First-principles data

Within DFT-HSE06, MgCdSn2As4 (I-4) is found to have a calculated minimum direct energy gap of 0.84 eV, a calculated Eg (with SOC) of 0.75 eV and a calculated SOC-corrected minimum direct gap of 0.75 eV. Within derived from AFQMC on cohesion (with the RPA's size correction), spinel CdAl2O4 (Fd-3m) is found to have an electron correlation contribution to the cohesive energy of 1.85 eV/atom. Within DFT-PBEsol, KPdF6 (R-3m) (-1.2% uniaxial strain along [1-100]) is found to have a V/N of 14.5 Å^3/atom. A lithium-for-cadmium substitution in Mg5CdO6 (C2/m) was studied in r2SCAN with HSE06 band edges (remark: further charges may be stable), where its emission FWHM at 300 K for electron capture in charge state 0 equals 0.72 eV. Mn3ZnN antiperovskite was studied in DFT-r2SCAN (remark: the magnetic order is undecided), where its net spin moment equals 0.00 μ_B/atom. OsAl2(001)/indium antimonide (110) was studied in r2SCAN+rVV10, where its work of separation equals 1.35 J/m², its minimum distance across the interface d_min equals 2.68 Å and its interface dipole potential equals -1.24 eV. SrCoZnP (P4/nmm) was studied in r2SCAN+rVV10, where its worst-axis ρ0λ equals 45.8 ×10⁻¹⁶ Ω m² and its current spin polarization equals 9 %. LiAcTeO5 (C2/c) was studied in DFT-r2SCAN, where its electric field gradient (EFG) Vzz at tellurium nuclei equals 19.3 ×10²¹ V/m² and its EFG asymmetry parameter η at the Te site equals 0.02. In on Bi's site in BiInO3 (Pna21) was studied in DFT-HSE06 (remark: further charges may be stable), where its charge-state transition level (0/2-) referenced to the VBM equals 3.12 eV and its charge-state transition level (0/2-) under the CBM equals 1.05 eV. K2TlI3 (Immm) was studied in DFT (LDA), where its V/N equals 39.8 Å^3/atom. Within DFT-r2SCAN, the (31-3) facet of η2-CuAl is found to have an E_vac − EF of 4.66 eV. Within DFT-HSE06, a random alloy of BAs0.969N0.031 (F-43m) is found to have an Ec(X) − E_VBM of 2.12 eV. Within DFT-r2SCAN, CaNi2In (Pmma) is found to have a C44 of 45.5 GPa, a C55 of 16.3 GPa and a C66 of 69.0 GPa. AgCm2Cl8 (C2/m) was studied in r2SCAN+rVV10, where its V/N equals 23.8 Å^3/atom. Within r2SCAN+U, NaDyNiWO6 (P21) (300 K) is found to have a frequency below which phonons contribute 50% of κL in 100 nm grains of 61 cm^-1 and a frequency below which phonons contribute 90% of κL in 100 nm grains of 187 cm^-1. Within DFT-r2SCAN, Hf2Nb2CN2 (Imm2) is found to have an enthalpy of formation of -1.19 eV/atom. Sr5V3O13 (P63/m) was studied in DFT-r2SCAN, where its shortest V–O bond length equals 1.70 Å and its shortest Sr–O bond length equals 2.50 Å. Hf2Sb3Te (Cm) was studied in r2SCAN+rVV10, where its V/N equals 24.6 Å^3/atom. Cr(OH)Cl2 (Fddd) (transition: Néel) was studied in HSE06 fit to orders, where its T_N^MF (HSE06, energy mapping) equals 61 K, its Curie-Weiss temperature from HSE06 energy mapping equals 9 K, its spin-wave bandwidth (HSE06, total-energy mapping) equals 15 meV and its spin-wave velocity vsw from exchange constants fitted to magnetic orders in HSE06 equals 2.3 km/s. RbEu(SeO4)2 (C2/m) was studied in DFT-r2SCAN, where its energy above the ground-state hull equals 0.0 meV per atom, its cohesive energy per atom equals 4.09 eV/atom and its crystallographic density Dx equals 3.89 g cm⁻³. MnCoRhSb (F-43m) was studied in DFT-r2SCAN, where its real part of the dielectric constant at a wavelength of 633 nm equals 17 and its optical dielectric constant (imaginary part, 633 nm) equals 12. Within r2SCAN+U, BaNi2TiO6 (Cm) is found to have a V/N of 11.6 Å^3/atom. Within DFT-PBEsol, MgCd3Te4 (P3m1) (uniaxially strained by +1% along [1-100]) is found to have a strain-induced change in total energy of 0.393 meV per atom and a stress along the uniaxial loading direction (positive for tension) of 0.374 GPa. Within r2SCAN+rVV10, SrPd3Bi2 (C2/m) is found to have an enthalpy of formation of -0.55 eV/atom.